Calculations on Ag2BaSiTe4 in I222 with r2SCAN meta-GGA yield a conventional cell volume (Z = 2) of 517.3 Å³ and a volume per atom of 32.33 Å³.
With PET-MAD-S 1.6 (machine-learned potential), we obtain for In3BN4 in Cm, monoclinic a cell volume V (16 atoms) of 207.6 Å³.
With r²SCAN+D3(BJ), we obtain for InSe in R3m, rhombohedral a unit cell volume (hexagonal axes) of 354.8 Å³, a number of atoms in the cell of 12 and a volume per atom of 29.57 Å³.
Calculations on Sr3Rh2O7 in I4/mmm, tetragonal with r2SCAN meta-GGA yield a unit cell volume of 313.2 Å³, a number of atoms in the cell of 24 and a volume per atom of 13.05 Å³.
With r²SCAN+rVV10, we obtain for C8H6O4 in P-1, triclinic a volume of the conventional unit cell of 326.9 Å³ and a number of atoms in the cell of 36.
With DFT (PBEsol), we obtain for PdAg2F5 in C2/c, monoclinic a conventional cell volume of 452.3 Å³ and a number of formula units Z of 4.
With MACE-MPA-0 (machine-learned potential), we obtain for Ni5CoPd3Pt in Pmm2 a volume of the conventional unit cell (Z = 1) of 128.6 Å³.
Calculations on BiIn3Se2Te4 in Imm2, orthorhombic with revPBE yield a volume of the conventional unit cell of 637.0 Å³, a number of formula units Z of 2 and a volume per atom of 31.85 Å³.
Calculations on SrAl2HfO6 in R3 with HISS yield a cell volume V (hexagonal axes) of 312.5 Å³, a number of atoms in the cell of 30 and a volume per atom of 10.42 Å³.
With r²SCAN+D4, we obtain for SbNH3Cl5 in P1, triclinic a volume of the unit cell (Z = 1) of 219.0 Å³ and a volume per atom of 21.90 Å³.
Calculations on bcc K with PET-OMAD-S (machine-learned potential) yield a cell volume (2 atoms) of 141.2 Å³.
Calculations on K2AgSb in Cmcm, orthorhombic with LAK yield a unit cell volume (Z = 4) of 568.2 Å³ and a volume per atom of 35.51 Å³.
With rev-vdW-DF2, we obtain for NiO2 in Fm-3m, cubic a volume of the conventional unit cell (Z = 4) of 102.9 Å³ and a volume per atom of 8.575 Å³.
With r2SCAN meta-GGA, we obtain for Sc2InAlO6 in P-6m2 a unit cell volume of 116.9 Å³ and a number of formula units Z of 1.
With DFT (PBEsol), we obtain for ceria (CeO2) in Fm-3m, cubic a unit cell volume (12 atoms) of 157.3 Å³.
With DFT-LDA, we obtain for TlPF6 in R-3, rhombohedral a unit cell volume (hexagonal axes, 24 atoms) of 314.3 Å³ and a volume per atom of 13.09 Å³.
With PET-MAD-S 1.6+D3(BJ) (machine-learned potential), we obtain for MgCuP in P63mc a unit-cell volume of 86.17 Å³, a number of atoms in the cell of 6 and a volume per atom of 14.36 Å³.
With SCAN, we obtain for NaAs in P4/mmm, tetragonal a unit cell volume (Z = 1) of 39.13 Å³ and a volume per atom of 19.57 Å³.
With PET-OMat-S (machine-learned potential), we obtain for ZrFeCoSi in P4222, tetragonal a unit cell volume (Z = 4) of 213.1 Å³.
Calculations on BS in P63mc, hexagonal with rev-vdW-DF2 yield a unit cell volume (Z = 2) of 47.33 Å³ and a volume per atom of 11.83 Å³.
With r2SCAN meta-GGA, we obtain for CaGaSi in I41md, tetragonal a cell volume V (Z = 4) of 253.6 Å³ and a volume per atom of 21.13 Å³.
Calculations on EuBr3 in Cmcm with r2SCAN meta-GGA yield a unit cell volume (16 atoms) of 500.0 Å³.
Calculations on Ag4Zn2Si2Se3S5 in P1, triclinic with r2SCAN meta-GGA yield a unit cell volume of 353.1 Å³, a number of formula units Z of 1 and a volume per atom of 22.07 Å³.
Calculations on PbCl2-type BaBr2 with MACE-MPA-0 (a learned potential that was trained on PBE), at its own relaxed structure and not DFT's yield a cell volume V (12 atoms) of 427.6 Å³ and a volume per atom of 35.63 Å³.
Calculations on V8Ta in I4/mmm, tetragonal with MACE-MPA-0 (machine-learned potential) yield a volume of the conventional unit cell (Z = 2) of 250.6 Å³.
With r2SCAN meta-GGA, we obtain for Ni2RhCu6 in P-6m2, hexagonal a unit-cell volume (Z = 1) of 105.6 Å³ and a volume per atom of 11.73 Å³.
Calculations on Ru4CSi3 in R3, rhombohedral with DFT (PBE) yield a volume of the conventional unit cell (hexagonal axes) of 306.7 Å³, a number of atoms in the cell of 24 and a volume per atom of 12.78 Å³.
With r2SCAN meta-GGA, we obtain for TbAg2Si2 in I4/mmm, tetragonal a cell volume V (Z = 2) of 183.6 Å³ and a volume per atom of 18.36 Å³.
With r2SCAN meta-GGA, we obtain for ordered Sn0.25Si0.75 in Fmm2, orthorhombic a unit-cell volume of 395.6 Å³, a number of atoms in the cell of 16 and a volume per atom of 24.72 Å³.
With r2SCAN meta-GGA, we obtain for InAl4PAs4 in R3m, rhombohedral a volume of the conventional unit cell (hexagonal axes) of 702.8 Å³ and a number of formula units Z of 3.
Calculations on Pb2WO5 in P4mm, tetragonal with r²SCAN+rVV10 yield a unit-cell volume (Z = 1) of 139.8 Å³.
With r2SCAN meta-GGA, we obtain for YbPt2 in P6/mmm, hexagonal a volume of the unit cell (Z = 1) of 61.98 Å³ and a volume per atom of 20.66 Å³.